HSE06 hybrid DFT run on ZrHfSnSe6 (space group P3m1, no. 156) finished: computed E_gap = 0.99 eV
OFR2 run on Pd3CuAu2In6 (space group R-3, no. 148) finished: near-Fermi-level density of states (DOS, window half-width ≈ 0.4 eV) = 0.409 states/eV per atom
HSE06 hybrid DFT run on amorphous InGaZnO4, F on O's site, mean over sites, Fermi level at the valence band's top, against F2 molecules and O2 molecules (remark: this method failed its lab check; a learned potential made the glass; only 2 of 6 sites gave a value; the carrier often lies away from the defect) finished: formation energy of the defect with charge -1 = 3.10 eV
r2SCAN meta-GGA run on PtSi2 (space group Fm-3m), (111) surface, slab: large finished: hydrogen adsorption energy calculated with the r²SCAN functional = -0.48 eV, CO adsorption energy (r2SCAN) = -0.36 eV, r²SCAN adsorption energy difference ΔE_H − ΔE_CO = -0.11 eV
r2SCAN with HSE06 band edges run on berlinite (AlPO4) (space group P3121, no. 152), F at the O position, Wyckoff site 6c, atomic coordinates 0.12, 0.71, 0.27 finished: ZPL position for hole capture by a center of charge -1 = 4.41 eV, lattice relaxation energy for hole capture by the -1 charge state = 2.29 eV, avg. phonon energy (h⁺ capture at q = -1) = 62 meV, classical hole capture barrier (q = -1) = 0.49 eV, free-to-bound emission peak (radiative hole capture, initial q = -1) = 2.11 eV, photoluminescence linewidth at 300 K for recombination of a valence-band hole with the defect in charge state -1 = 0.97 eV
r2SCAN meta-GGA run on BaZrO3 (space group I4/mcm, no. 140) finished: effective LO phonon energy ħω_LO = 69 meV
r2SCAN meta-GGA run on Ga2AlN3 (space group Imm2, no. 44), small electron polaron (remark: no self-trapped carrier was found) finished: self-trapping energy = 0.00 eV
r2SCAN+rVV10 run on glassy 34.6Al2O3·22.8Nb2O5·42.5HfO2 (remark: a learned potential made the glass) finished: high-frequency dielectric constant = 3.89, static dielectric constant ε0 = 15.5
r2SCAN meta-GGA run on MgAu8Ga2 (space group P-1) finished: shear modulus = 24.8 GPa, Young modulus = 69.7 GPa, Poisson ratio (ν) = 0.40, crystallographic density Dx = 14.9 g/cm3, bulk modulus B = 117 GPa, AU = 1.4
r2SCAN+rVV10 run on Ni2Se (space group Cmcm, no. 63) finished: E_exf per unit area = 29.5 meV Å⁻², exfoliation energy per atom = 62 meV/atom, density of states D(EF) of the free-standing layer = 0.66 per eV per atom, monolayer work function = 4.87 eV, net magnetic moment of the monolayer = 0.94 μB per formula unit
r2SCAN meta-GGA run on La3AcSi4O13 (space group P-1) finished: net magnetization = 0.00 μB/atom
r2SCAN meta-GGA run on Nd2Sn2O7 (space group Fd-3m) finished: elastic stiffness C11 = 303 GPa, elastic stiffness C12 = 120 GPa, elastic stiffness C44 = 96.6 GPa
r2SCAN+rVV10 run on Ba2GaBiO (space group P21/m, no. 11) finished: electron DOS mass mde = 0.25 mₑ, effective density of states for electrons at T = 300 K = 3.1e+18 cm^-3, CB1–CB2 separation = 0.48 eV, hole mass = 0.49 mₑ, hole density-of-states effective mass = 1.3 mₑ, effective density of states for holes at T = 300 K = 3.8e+19 cm^-3
r2SCAN with HSE06 band edges run on Er3Si5 on AlGaAs2(110) (remark: this method failed a lab check: a barrier's change between two contacts on one III–V crystal; this method failed a lab check: a barrier's change between two nitrides or other such compounds on Si or Ge; 4f levels left out) finished: Schottky barrier Φn = 1.26 eV, Schottky barrier Φp = 0.478 eV
r2SCAN+rVV10 with HSE06 band edges run on film of tetragonal AgAlSe2 (110) on tetragonal AgInS2 (110), fit 3 (remark: this method missed its lab check) finished: VBM of AgAlSe2 relative to AgInS2 = 0.12 eV, CBM of AgAlSe2 relative to AgInS2 = 0.98 eV
r2SCAN meta-GGA run on Ca3Cu7Si4 (space group C2/m, no. 12) finished: Re εr at 633 nm wavelength = 0.58, ε2 at 633 nm = 19
r2SCAN+D3(BJ) run on TaS2 (space group R-3m, no. 166), strained +4.5% in shear between [11-20] and [1-100] finished: lowest optical phonon frequency at Γ (imaginary shown as negative) = 221.8 cm⁻¹
DFT (PBEsol) run on BaCuSn (space group P63/mmc, no. 194) finished: B0 = 45 GPa
r2SCAN meta-GGA run on Ca8PdCu2 (space group Cm) finished: partial DOS of Ca 3d states at EF per eV and Ca atom = 0.55, partial DOS of Pd 4d states at EF per eV and Pd atom = 0.078, partial DOS of Cu 3d states at EF per eV and Cu atom = 0.048
a learned potential, on a structure that the potential relaxed and DFT didn't run on TiNb4W2Zn (space group P4mm, no. 99) finished: volume after relaxation with a machine-learning interatomic potential instead of DFT = 16.68 A^3/atom, ΔEf with both energy and relaxation from an ML potential instead of DFT = -0.029 eV atom⁻¹, ΔE_MLIP vs. competing phases (MLIP-relaxed, not DFT-relaxed) = 46 meV/atom
BLYP+D3(BJ)-ATM run on stannite Cu2ZnSiTe4 finished: computed E_gap = 0.24 eV; vs experimental value: band gap = 1.47 eV (stannite, 300 K, direct)
r2SCAN meta-GGA run on PtRhF6 (space group P-1, no. 2), T = 600 K finished: frequency below which phonons contribute 50% of κL in 100 nm grains = 71 cm⁻¹, frequency below which phonons contribute 90% of κL in 100 nm grains = 179 cm⁻¹
r2SCAN meta-GGA run on MnAl2 (space group C2/c, no. 15) finished: elastic stiffness C46 = -12.2 GPa
r2SCAN+rVV10 run on La3ScSe4 (space group Cmmm, no. 65) finished: E_form = -2.11 eV atom⁻¹